First-principles data

## ZnInAsTe [R3m], holes
HSE06 + spin-orbit coupling results
highest power factor over relaxation time (300 K): 5.5 ×10¹⁰ W/(m K² s)
highest power factor over relaxation time (600 K): 17 ×10¹⁰ W/(m K² s)
highest power factor over relaxation time (900 K): 36 ×10¹⁰ W/(m K² s)

## Ba$_3$Sr$_3$Sb$_2$N$_2$ [P6$_3$/mmc], electron transport
r²SCAN + spin-orbit coupling results
remark: The undoped crystal's own electrons and holes change the coefficient by 10 μV/K or more up to 10¹⁸ per cm³ at 900 K, and the second set's often at heavier doping and lower temperature too. Those values hang on the gap, and on giving electrons and holes the same relaxation time. r2SCAN usually makes a gap too narrow. HSE06 gives these bands a gap of 1.25 eV
highest power factor over relaxation time (with a coefficient of at least 100 microvolt per K, 300 K): 7.0 ×10¹⁰ W/(m K² s)

## Hg2ZnSe3 [Cc], electrons
HSE06 + spin-orbit coupling results
highest power factor over relaxation time (300 K): 0.82 ×10¹⁰ W/(m K² s)
highest power factor over relaxation time (600 K): 2.3 ×10¹⁰ W/(m K² s)
highest power factor over relaxation time (900 K): 4.4 ×10¹⁰ W/(m K² s)

## MgHfPd$_2$Bi$_2$ [I$\bar{4}$2d], electron transport
HSE06 + spin-orbit coupling results
highest power factor over relaxation time (with a coefficient of at least 100 microvolt per K, 600 K): 27 ×10¹⁰ W/(m K² s)

## PtSnS [Pca2$_1$], electron transport
r²SCAN + spin-orbit coupling results
remark: The undoped crystal's own electrons and holes change the coefficient by 10 μV/K or more up to 10¹⁹ per cm³ at 900 K, and the second set's often at heavier doping and lower temperature too. Those values hang on the gap, and on giving electrons and holes the same relaxation time. r2SCAN usually makes a gap too narrow. HSE06 gives these bands a gap of 1.03 eV
highest power factor over relaxation time (300 K): 9.8 ×10¹⁰ W/(m K² s)
highest power factor over relaxation time (600 K): 33 ×10¹⁰ W/(m K² s)
highest power factor over relaxation time (900 K): 64 ×10¹⁰ W/(m K² s)

## ScAlCO [P6$_3$mc], electron transport
HSE06 + spin-orbit coupling results
highest power factor over relaxation time (with a coefficient of at least 100 microvolt per K, 300 K): 20 ×10¹⁰ W/(m K² s)

## CaZrGe$_2$O$_7$ [C2], electron transport
HSE06 + spin-orbit coupling results
highest power factor over relaxation time (300 K): 2.9 ×10¹⁰ W/(m K² s)
highest power factor over relaxation time (600 K): 7.7 ×10¹⁰ W/(m K² s)
highest power factor over relaxation time (900 K): 13 ×10¹⁰ W/(m K² s)

## CuBS$_2$ [P2$_1$], free holes
r²SCAN + spin-orbit coupling results
remark: The undoped crystal's own electrons and holes change the coefficient by 10 μV/K or more up to 10¹⁸ per cm³ at 900 K, and the second set's often at heavier doping and lower temperature too. Those values hang on the gap, and on giving electrons and holes the same relaxation time. r2SCAN usually makes a gap too narrow. HSE06 gives these bands a gap of 1.96 eV
highest power factor over relaxation time (300 K): 19 ×10¹⁰ W/(m K² s)
highest power factor over relaxation time (600 K): 40 ×10¹⁰ W/(m K² s)
highest power factor over relaxation time (900 K): 55 ×10¹⁰ W/(m K² s)

## PbCN2 [Pnma], holes
HSE06 + spin-orbit coupling results
highest power factor over relaxation time (300 K): 33 ×10¹⁰ W/(m K² s)
highest power factor over relaxation time (600 K): 70 ×10¹⁰ W/(m K² s)
highest power factor over relaxation time (900 K): 98 ×10¹⁰ W/(m K² s)

## CdAlSbSe [R3m], electron transport
HSE06 + spin-orbit coupling results
highest power factor over relaxation time (300 K): 1.5 ×10¹⁰ W/(m K² s)
highest power factor over relaxation time (600 K): 4.0 ×10¹⁰ W/(m K² s)
highest power factor over relaxation time (900 K): 7.3 ×10¹⁰ W/(m K² s)

## MgCdGe$_2$As$_4$ [I$\bar{4}$], electron transport
HSE06 + spin-orbit coupling results
highest power factor over relaxation time (300 K): 4.8 ×10¹⁰ W/(m K² s)
highest power factor over relaxation time (600 K): 19 ×10¹⁰ W/(m K² s)
highest power factor over relaxation time (900 K): 44 ×10¹⁰ W/(m K² s)

## Pd$_2$OF$_2$ [I4$_1$/amd], free holes
r²SCAN + spin-orbit coupling results
remark: The undoped crystal's own electrons and holes change the coefficient by 10 μV/K or more up to 10¹⁹ per cm³ at 900 K, and the second set's often at heavier doping and lower temperature too. Those values, of which some even have their sign reversed, hang on the gap, and on giving electrons and holes the same relaxation time. r2SCAN usually makes a gap too narrow. HSE06 gives these bands a gap of 2.87 eV; The holes are so heavy that they may hop rather than move in bands, which the calculation assumes
highest power factor over relaxation time (300 K): 20 ×10¹⁰ W/(m K² s)
highest power factor over relaxation time (600 K): 25 ×10¹⁰ W/(m K² s)
highest power factor over relaxation time (900 K): 23 ×10¹⁰ W/(m K² s)

## Ca$_3$MoO$_6$ [C2/m], electron transport
HSE06 + spin-orbit coupling results
highest power factor over relaxation time (300 K): 14 ×10¹⁰ W/(m K² s)
highest power factor over relaxation time (600 K): 34 ×10¹⁰ W/(m K² s)
highest power factor over relaxation time (900 K): 43 ×10¹⁰ W/(m K² s)

## sodium hydrazinidoborane [P2$_1$/c], electron transport
HSE06 + spin-orbit coupling results
highest power factor over relaxation time (300 K): 9.7 ×10¹⁰ W/(m K² s)
highest power factor over relaxation time (600 K): 22 ×10¹⁰ W/(m K² s)
highest power factor over relaxation time (900 K): 31 ×10¹⁰ W/(m K² s)

## hexalithium disilicate [P$\bar{4}$2$_1$m], electron transport
HSE06 + spin-orbit coupling results
highest power factor over relaxation time (300 K): 3.3 ×10¹⁰ W/(m K² s)
highest power factor over relaxation time (600 K): 9.1 ×10¹⁰ W/(m K² s)
highest power factor over relaxation time (900 K): 17 ×10¹⁰ W/(m K² s)

## IrSb$_2$ [P2$_1$/c], free holes
r²SCAN + spin-orbit coupling results
remark: The undoped crystal's own electrons and holes change the coefficient by 10 μV/K or more up to 10¹⁸ per cm³ at 600 K and up to 10¹⁹ at 900 K, and the second set's often at heavier doping and lower temperature too. Those values hang on the gap, and on giving electrons and holes the same relaxation time. HSE06 gives these bands a gap of 0.81 eV
highest power factor over relaxation time (300 K): 16 ×10¹⁰ W/(m K² s)
highest power factor over relaxation time (600 K): 41 ×10¹⁰ W/(m K² s)
highest power factor over relaxation time (900 K): 66 ×10¹⁰ W/(m K² s)

## In$_2$TeSe$_4$ [I4/m], electron transport
HSE06 + spin-orbit coupling results
highest power factor over relaxation time (with a coefficient of at least 100 microvolt per K, 600 K): 20 ×10¹⁰ W/(m K² s)
highest power factor over relaxation time (with a coefficient of at least 100 microvolt per K, 900 K): 41 ×10¹⁰ W/(m K² s)

## PtAs2 [Pa-3], electrons
HSE06 + spin-orbit coupling results
highest power factor over relaxation time (300 K): 9.7 ×10¹⁰ W/(m K² s)
highest power factor over relaxation time (600 K): 36 ×10¹⁰ W/(m K² s)
highest power factor over relaxation time (900 K): 72 ×10¹⁰ W/(m K² s)

## BeAl$_2$SiN$_4$ [I$\bar{4}$2m], electron transport
HSE06 + spin-orbit coupling results
highest power factor over relaxation time (with a coefficient of at least 100 microvolt per K, 300 K): 2.7 ×10¹⁰ W/(m K² s)
highest power factor over relaxation time (with a coefficient of at least 100 microvolt per K, 600 K): 19 ×10¹⁰ W/(m K² s)

## Ba$_3$Lu$_4$O$_9$ [R32], electron transport
r²SCAN + spin-orbit coupling results
highest power factor over relaxation time (300 K): 15 ×10¹⁰ W/(m K² s)
highest power factor over relaxation time (600 K): 20 ×10¹⁰ W/(m K² s)
highest power factor over relaxation time (900 K): 19 ×10¹⁰ W/(m K² s)

## Te$_2$SeO$_7$ [Pmn2$_1$], electron transport
HSE06 + spin-orbit coupling results
highest power factor over relaxation time (300 K): 15 ×10¹⁰ W/(m K² s)
highest power factor over relaxation time (600 K): 27 ×10¹⁰ W/(m K² s)
highest power factor over relaxation time (900 K): 31 ×10¹⁰ W/(m K² s)

## ZrNiSi [Pnma], electrons
r²SCAN + spin-orbit coupling results
remark: The undoped crystal's own electrons and holes change the coefficient by 10 μV/K or more up to 10²¹ per cm³ at 300 K, up to 10²¹ at 600 K and up to 10²¹ at 900 K, and the second set's often at heavier doping and lower temperature too. Those values hang on the overlap, and on giving electrons and holes the same relaxation time. HSE06 gives these bands no gap
highest power factor over relaxation time (300 K): 17 ×10¹⁰ W/(m K² s)
highest power factor over relaxation time (600 K): 33 ×10¹⁰ W/(m K² s)
highest power factor over relaxation time (900 K): 34 ×10¹⁰ W/(m K² s)

## zavaritskite (bismuthyl fluoride) [P4/nmm], electron transport
r²SCAN + spin-orbit coupling results
highest power factor over relaxation time (300 K): 3.5 ×10¹⁰ W/(m K² s)
highest power factor over relaxation time (600 K): 9.2 ×10¹⁰ W/(m K² s)
highest power factor over relaxation time (900 K): 18 ×10¹⁰ W/(m K² s)

## NaAlF4 [Cmcm], electrons
HSE06 + spin-orbit coupling results
highest power factor over relaxation time (300 K): 3.2 ×10¹⁰ W/(m K² s)
highest power factor over relaxation time (600 K): 8.9 ×10¹⁰ W/(m K² s)
highest power factor over relaxation time (900 K): 16 ×10¹⁰ W/(m K² s)

## SrZr$_4$(PO$_4$)$_6$ [R$\bar{3}$], electron transport
r²SCAN + spin-orbit coupling results
remark: The electrons are so heavy that they may hop rather than move in bands, which the calculation assumes
highest power factor over relaxation time (300 K): 3.0 ×10¹⁰ W/(m K² s)
highest power factor over relaxation time (600 K): 2.9 ×10¹⁰ W/(m K² s)
highest power factor over relaxation time (900 K): 3.1 ×10¹⁰ W/(m K² s)

## anticotunnite sodium monosulfide, free holes
HSE06 + spin-orbit coupling results
highest power factor over relaxation time (300 K): 20 ×10¹⁰ W/(m K² s)
highest power factor over relaxation time (600 K): 44 ×10¹⁰ W/(m K² s)
highest power factor over relaxation time (900 K): 58 ×10¹⁰ W/(m K² s)

## Sr$_4$PtO$_6$ [R$\bar{3}$c], free holes
HSE06 + spin-orbit coupling results
remark: The holes are so heavy that they may hop rather than move in bands, which the calculation assumes
highest power factor over relaxation time (300 K): 6.4 ×10¹⁰ W/(m K² s)
highest power factor over relaxation time (600 K): 5.8 ×10¹⁰ W/(m K² s)
highest power factor over relaxation time (900 K): 5.5 ×10¹⁰ W/(m K² s)

## Cu3AsSe2S2 [Fmm2], holes
r²SCAN + spin-orbit coupling results
remark: The undoped crystal's own electrons and holes change the coefficient by 10 μV/K or more up to 10²¹ per cm³ at 300 K, up to 10²¹ at 600 K and up to 10²¹ at 900 K, and the second set's often at heavier doping and lower temperature too. Those values hang on the overlap, and on giving electrons and holes the same relaxation time. r2SCAN can close a real gap
highest power factor over relaxation time (300 K): 7.4 ×10¹⁰ W/(m K² s)
highest power factor over relaxation time (600 K): 24 ×10¹⁰ W/(m K² s)
highest power factor over relaxation time (900 K): 37 ×10¹⁰ W/(m K² s)

## YScIn2O6 [R3], holes
HSE06 + spin-orbit coupling results
highest power factor over relaxation time (300 K): 35 ×10¹⁰ W/(m K² s)
highest power factor over relaxation time (600 K): 39 ×10¹⁰ W/(m K² s)
highest power factor over relaxation time (900 K): 39 ×10¹⁰ W/(m K² s)

## AlRhO$_3$ [P6$_3$/mmc], electron transport
r²SCAN + spin-orbit coupling results
highest power factor over relaxation time (300 K): 27 ×10¹⁰ W/(m K² s)
highest power factor over relaxation time (600 K): 53 ×10¹⁰ W/(m K² s)
highest power factor over relaxation time (900 K): 61 ×10¹⁰ W/(m K² s)

## K$_2$NaBP$_2$ [C2/m], electron transport
HSE06 + spin-orbit coupling results
highest power factor over relaxation time (300 K): 13 ×10¹⁰ W/(m K² s)
highest power factor over relaxation time (600 K): 24 ×10¹⁰ W/(m K² s)
highest power factor over relaxation time (900 K): 29 ×10¹⁰ W/(m K² s)

## Sr$_3$GeO$_5$ [P4/ncc], electron transport
r²SCAN + spin-orbit coupling results
highest power factor over relaxation time (300 K): 2.6 ×10¹⁰ W/(m K² s)
highest power factor over relaxation time (600 K): 7.3 ×10¹⁰ W/(m K² s)
highest power factor over relaxation time (900 K): 13 ×10¹⁰ W/(m K² s)